Br4 Ca2 Cl2 K1 Na1 (No. 38) was studied in HSE06, where its unit cell volume (20 atoms) equals 602.0 Å³.

Within PBE, Ru1 Si2 (No. 225) is found to have a unit cell volume of 183.8 Å³ and a number of formula units Z of 4.

Ge1 Hf1 O8 Si1 Zr1 (No. 82) was studied in PBEsol, where its unit cell volume equals 240.9 Å³ and its number of atoms in the cell equals 24.

Within MACE-MPA-0 (machine-learned potential), Pd2AuNiGe2 (P-6m2) is found to have a unit cell volume (Z = 1) of 91.90 Å³ and a volume per atom of 15.32 Å³.

Within HSE06, Hf2 Pd1 Sb3 (No. 115) is found to have a unit cell volume of 132.0 Å³ and a number of formula units Z of 1.

Ba1 Bi1 Sb1 Zn1 (No. 139) was studied in r²SCAN+rVV10, where its unit cell volume equals 492.0 Å³ and its number of formula units Z equals 4.

Within r2SCAN, Cu1 In5 Sr1 (No. 107) is found to have a unit cell volume of 1071 Å³ and a number of formula units Z of 6.

C7H8As2O2 (Cc) was studied in rVV10, where its unit cell volume (76 atoms) equals 826.7 Å³ and its volume per atom equals 10.88 Å³.

Within r2SCAN, B1 GaAs is found to have a unit cell volume of 151.3 Å³ and a number of formula units Z of 4.

C1 Hf2 N1 Zr1 (No. 160) was studied in PBEsol, where its unit cell volume (hexagonal axes, Z = 3) equals 214.1 Å³.

Within r2SCAN, Dy4 Hg1 S2 (No. 63) is found to have a unit cell volume (Z = 4) of 684.0 Å³.

Within r2SCAN, Ba3 Ga4 Sn7 (No. 12) is found to have a unit cell volume (Z = 2) of 795.2 Å³.

C15 HfZn2 (No. 227) was studied in r2SCAN, where its unit cell volume (24 atoms) equals 387.4 Å³.

Within MS-PBEl, Al2 Zn1 Zr1 (No. 123) is found to have a unit cell volume (4 atoms) of 67.44 Å³.

Ca1 N1 O2 Ta1 (No. 99) was studied in WC, where its unit cell volume (5 atoms) equals 65.47 Å³.

O2 Rb2 Zn1 (No. 72) was studied in r²SCAN+rVV10, where its unit cell volume equals 367.8 Å³ and its number of atoms in the cell equals 20.

Nb4Ni3PtSi8 (I-42m) was studied in PET-OMat-S (machine-learned potential), where its unit cell volume (32 atoms) equals 460.1 Å³.

rock-salt PbTe (Fm-3m) was studied in revTPSS, where its unit cell volume (Z = 4) equals 273.3 Å³.

Ag5 Cu3 F12 (No. 189) was studied in r²SCAN+U, where its unit cell volume (20 atoms) equals 258.6 Å³.

O2 Si1 (No. 56) was studied in PBEsol, where its unit cell volume (24 atoms) equals 331.2 Å³.

Ti2InN MAX phase was studied in MACE-MPA-0 (machine-learned potential), where its unit cell volume equals 116.9 Å³ and its number of atoms in the cell equals 8.

Within PET-OMAD-S (machine-learned potential), Cd1 S2 Zn1 (No. 156) is found to have a unit cell volume of 87.59 Å³ and a number of formula units Z of 1.

SrO6Br2 (C2/c) was studied in AM05, where its unit cell volume (Z = 4) equals 570.0 Å³.

baddeleyite TiO2 was studied in PBEsol, where its unit cell volume equals 114.7 Å³, its number of formula units Z equals 4 and its volume per atom equals 9.559 Å³.

Within MACE-MPA-0 (machine-learned potential), Bi1 Cl1 Hg2 (No. 160) is found to have a unit cell volume (hexagonal axes, Z = 3) of 442.0 Å³.

Within r²SCAN+rVV10, At1 Br1 K2 (No. 166) is found to have a unit cell volume (hexagonal axes) of 483.8 Å³ and a number of atoms in the cell of 12.

Within PET-OMat-S (machine-learned potential), C2 Co4 Rh1 Ru1 Sc2 (No. 139) is found to have a unit cell volume of 238.9 Å³, a number of formula units Z of 2 and a volume per atom of 11.95 Å³.

Within HISS, As1 Ni1 Te1 (No. 31) is found to have a unit cell volume (Z = 2) of 113.5 Å³.

O6 Sr1 Ta1 Y1 Zn1 (No. 216) was studied in r2SCAN, where its unit cell volume equals 500.0 Å³, its number of atoms in the cell equals 40 and its volume per atom equals 12.50 Å³.

Within r2SCAN, Mo3Zn3N (Fd-3m) is found to have a unit cell volume of 1426 Å³ and a number of atoms in the cell of 112.

Al2 Ga2 P3 Sb1 (No. 160) was studied in LDA, where its unit cell volume (hexagonal axes, 24 atoms) equals 524.3 Å³.

Within r²SCAN+D3(BJ), C7H5P (No. 7) is found to have a unit cell volume (Z = 2) of 309.2 Å³.